formula  space group  theory  result
Al2 Cu2 Ir1 Pt1 Ti2  P-4m2, No. 115  GGA-PBEsol  unit cell volume 111.2 Å³; number of formula units Z 1
Ca1 P2 Se6 Sr1  P-1, No. 2  HSEsol  unit cell volume 505.4 Å³; number of formula units Z 2
Ga1 Pd2 Ta1  P4/mmm, No. 123  GGA-PBEsol  unit cell volume (Z = 1) 59.90 Å³
Fe3 Pt4 Si1  I4/mmm, No. 139  PET-OMat-S (machine-learned potential)  unit cell volume 222.9 Å³; number of atoms in the cell 16; volume per atom 13.93 Å³
Ta2NbRu  P4/mmm  r2SCAN meta-GGA  unit cell volume 66.56 Å³; number of formula units Z 1
tungsten  Fm-3m, No. 225  GFN1-xTB (tight binding)  unit cell volume (4 atoms) 67.49 Å³; volume per atom 16.87 Å³
Er3 Pd8 Sb4  Fm-3m, No. 225  r2SCAN meta-GGA  unit cell volume 2261 Å³; number of formula units Z 8
Ca2NH  P-3m1  B3PW91  unit cell volume 65.77 Å³; number of atoms in the cell 4; volume per atom 16.44 Å³
Al1 B1  P6_3/mmc, No. 194  r²SCANh  unit cell volume (8 atoms) 84.64 Å³
Al3 B1 P4  Cm, No. 8  PET-OMAD-S (machine-learned potential)  unit cell volume 288.9 Å³; number of formula units Z 2
Cl1 I5 In2 K1 La1  P1, No. 1  PET-MAD-S 1.6 (machine-learned potential)  unit cell volume 463.0 Å³; number of atoms in the cell 10
Sr4YSc7O16  Pm  r2SCAN meta-GGA  unit cell volume (28 atoms) 356.9 Å³
Ba2 Lu2 Se5  Cmc2_1, No. 36  r2SCAN meta-GGA  unit cell volume 1081 Å³; number of formula units Z 4
TiBO3  C2/c  r²SCAN+U  unit cell volume (20 atoms) 189.8 Å³; volume per atom 9.490 Å³
Pb1 Si1 Sn1  Cm, No. 8  PET-MAD-S 1.6 (machine-learned potential)  unit cell volume 381.6 Å³; number of formula units Z 4
niobium tetratelluride  P4/mcc, No. 124  SevenNet-0 (machine-learned potential)  unit cell volume (Z = 2) 306.6 Å³
germanium dibromide  R-3m, No. 166  r2SCAN meta-GGA  unit cell volume (hexagonal axes, Z = 3) 278.3 Å³; volume per atom 30.92 Å³
Cs3 Mn1 O4  I-42m, No. 121  GGA-PBE  unit cell volume 396.5 Å³; number of atoms in the cell 16
PtNiZn3  C2/c  MACE-MPA-0 (machine-learned potential)  unit cell volume 271.3 Å³; number of formula units Z 4; volume per atom 13.56 Å³
Be1 Cr12 Ge1 O21  R-3, No. 148  r²SCAN+U  unit cell volume (hexagonal axes) 2041 Å³; number of formula units Z 6
C1 O2 Ti2  Pmn2_1, No. 31  r²SCAN+rVV10  unit cell volume (80 atoms) 819.2 Å³
Pd2 Ru1 V1  P4/mmm, No. 123  r2SCAN meta-GGA  unit cell volume (4 atoms) 55.93 Å³
In2GaP2As  I-4m2  GGA-PBEsol  unit cell volume 292.8 Å³; number of atoms in the cell 12
Sr3PdSb2  Pnma  r²SCANh  unit cell volume 769.7 Å³; number of formula units Z 4; volume per atom 32.07 Å³